compound  symmetry  theory  result
GaMnRhZn  F-43m, cubic  r²SCAN  Ga 4s orbital occupancy per atom 1.3; gallium 4s band centre (filled states only, Fermi level at zero) -7.68 eV; Ga 4p orbital occupancy per atom 2.8; gallium 4p band centre (filled states only, Fermi level at zero) -3.91 eV
In5Ir2La  Immm, orthorhombic  r²SCAN  La 5d orbital occupancy per atom 1.9; lanthanum 5d band centre (filled states only, Fermi level at zero) -2.25 eV; La 4f orbital occupancy per atom 0.2; lanthanum 4f band centre (filled states only, Fermi level at zero) -1.33 eV; Ir 5d orbital occupancy per atom 8.2; iridium 5d band centre (filled states only, Fermi level at zero) -2.36 eV
Cs2Sr2(CO3)3  I213  r²SCAN  Cs 5p orbital occupancy per atom 5.9; Cs 5p-band center vs. VBM (occupied states) -6.93 eV; C 2p orbital occupancy per atom 1.4; C 2p-band center vs. VBM (occupied states) -5.66 eV; O 2p orbital occupancy per atom 4.9; O 2p-band center vs. VBM (occupied states) -2.76 eV
IrLa6Rh2Te3  C2/m, monoclinic  r2SCAN+rVV10  La 5d orbital occupancy per atom 2.0; lanthanum 5d band centre (filled states only, Fermi level at zero) -2.58 eV; La 4f orbital occupancy per atom 0.2; lanthanum 4f band centre (filled states only, Fermi level at zero) -2.12 eV; Rh 4d orbital occupancy per atom 8.4; rhodium 4d band centre (filled states only, Fermi level at zero) -2.32 eV
Cu4Ga2Y3  C2/m, monoclinic  r²SCAN  Y 4d orbital occupancy per atom 2.1; yttrium 4d band centre (filled states only, Fermi level at zero) -2.20 eV; Cu 3d orbital occupancy per atom 9.7; copper 3d band centre (filled states only, Fermi level at zero) -3.15 eV; Ga 4s orbital occupancy per atom 1.3; gallium 4s band centre (filled states only, Fermi level at zero) -6.44 eV
BaAlGe  P213  r²SCAN  Ge 4p orbital occupancy per atom 3.5; germanium 4p band centre (filled states only, Fermi level at zero) -2.60 eV
Cs4Zn2PbSn  Amm2  r²SCAN  Cs 5p orbital occupancy per atom 6.0; Cs 5p-band center vs. VBM (occupied states) -10.29 eV; Zn 3d orbital occupancy per atom 10; Zn 3d-band center vs. VBM (occupied states) -7.11 eV; Pb 6s orbital occupancy per atom 1.8; Pb 6s-band center vs. VBM (occupied states) -8.03 eV
PPdYb  I4_1md, tetragonal  r²SCAN  Yb 5d orbital occupancy per atom 1.8; Yb 4f orbital occupancy per atom 13.7; ytterbium 4f band centre (filled states only, Fermi level at zero) -0.59 eV; Pd 4d orbital occupancy per atom 9.2; palladium 4d band centre (filled states only, Fermi level at zero) -3.84 eV; P 3p orbital occupancy per atom 3.7
Au10BaSn  Pmmm, orthorhombic  r²SCAN  Sn 5p orbital occupancy per atom 2.5; tin 5p band centre (filled states only, Fermi level at zero) -3.03 eV
LaRh2In  P63/mmc  r²SCAN  La 5d orbital occupancy per atom 2.0; lanthanum 5d band centre (filled states only, Fermi level at zero) -2.42 eV; La 4f orbital occupancy per atom 0.2; lanthanum 4f band centre (filled states only, Fermi level at zero) -1.63 eV; Rh 4d orbital occupancy per atom 8.5; rhodium 4d band centre (filled states only, Fermi level at zero) -1.93 eV
FePt3V2  Cmmm, orthorhombic  r²SCAN  V 3d orbital occupancy per atom 3.8; vanadium 3d band centre (filled states only, Fermi level at zero) -1.91 eV; Fe 3d orbital occupancy per atom 6.5; iron 3d band centre (filled states only, Fermi level at zero) -3.46 eV; Pt 5d orbital occupancy per atom 8.9; platinum 5d band centre (filled states only, Fermi level at zero) -4.12 eV
La3SbTe2  Immm, orthorhombic  r2SCAN+rVV10  La 5d orbital occupancy per atom 2.1; La 4f orbital occupancy per atom 0.2; lanthanum 4f band centre (filled states only, Fermi level at zero) -2.02 eV; Sb 5s orbital occupancy per atom 1.5; antimony 5s band centre (filled states only, Fermi level at zero) -9.39 eV; Sb 5p orbital occupancy per atom 3.7
Co8O23Sr8  Fmm2, orthorhombic  r2SCAN+U  Co 3d orbital occupancy per atom 6.8; cobalt 3d band centre (filled states only, Fermi level at zero) -5.07 eV; O 2p orbital occupancy per atom 5.1; oxygen 2p band centre (filled states only, Fermi level at zero) -2.55 eV
SrNiIn4  Cmcm  r²SCAN  Ni 3d orbital occupancy per atom 9.0; nickel 3d band centre (filled states only, Fermi level at zero) -1.68 eV; In 5s orbital occupancy per atom 1.2; indium 5s band centre (filled states only, Fermi level at zero) -5.39 eV; In 5p orbital occupancy per atom 2.2; indium 5p band centre (filled states only, Fermi level at zero) -2.86 eV
Ag6SnSb  Pmm2  r²SCAN  Sb 5s orbital occupancy per atom 1.8; antimony 5s band centre (filled states only, Fermi level at zero) -9.56 eV; Sb 5p orbital occupancy per atom 3.9; antimony 5p band centre (filled states only, Fermi level at zero) -3.53 eV
Co6O25Sr12Zn2  C2/m, monoclinic  r2SCAN+U  Zn 3d orbital occupancy per atom 9.9; Zn 3d-band center vs. VBM (occupied states) -5.26 eV; Co 3d orbital occupancy per atom 6.8; Co 3d-band center vs. VBM (occupied states) -4.69 eV; O 2p orbital occupancy per atom 5.2; O 2p-band center vs. VBM (occupied states) -2.15 eV